Calculated properties

AsP5 (Cm); HSE06+D3(BJ); cell volume V: 222.1 Å³; number of atoms in the cell: 12
Ac2BiTe (R-3m); r²SCAN; cell volume (hexagonal axes): 473.3 Å³; number of formula units Z: 3
AlY2LuO6 (P3m1); HSE06; conventional cell volume (Z = 1): 122.3 Å³
Cu3Ti3NbO12 (R-3); r²SCAN; unit cell volume (hexagonal axes): 602.5 Å³; number of formula units Z: 3; volume per atom: 10.57 Å³